Q: What does r²SCAN give for MgCoRhGa [F-43m] (remark: metallic, and in good metals electrons carry most of the heat)?
A: The bulk over shear modulus is 1.71, the longitudinal sound speed is 5.54 km/s, the transverse sound speed is 3.18 km/s, the mean sound speed is 3.53 km/s, the Debye temperature is 442 K and the minimum lattice thermal conductivity is 1.2 W/(m K).

Q: What does r²SCAN give for Li2Mg2Si4O11 [P-1]?
A: The bulk over shear modulus is 1.70, the longitudinal sound speed is 7.14 km/s, the transverse sound speed is 4.10 km/s, the mean sound speed is 4.56 km/s, the Debye temperature is 615 K and the minimum lattice thermal conductivity is 1.8 W/(m K).

Q: What does r²SCAN give for Cu2KH3Se2O10 [C2/m]?
A: The bulk over shear modulus is 1.86, the longitudinal sound speed is 4.80 km/s, the transverse sound speed is 2.68 km/s, the mean sound speed is 2.99 km/s, the Debye temperature is 395 K and the minimum lattice thermal conductivity is 1.1 W/(m K).

Task: estimate the r²SCAN result for Ba2LaMg9 [R-3m] (remark: metallic, and in good metals electrons carry most of the heat).
Answer: bulk over shear modulus 2.27, longitudinal sound speed 3.98 km/s, transverse sound speed 2.10 km/s, mean sound speed 2.34 km/s, Debye temperature 224 K and minimum lattice thermal conductivity 0.47 W/(m K)